Calculated properties

1. ZnTiGeO5 [C2/c]: DFT-HSE06 Zn-site bond length averaged over the 7 nearest neighbours 2.333 Å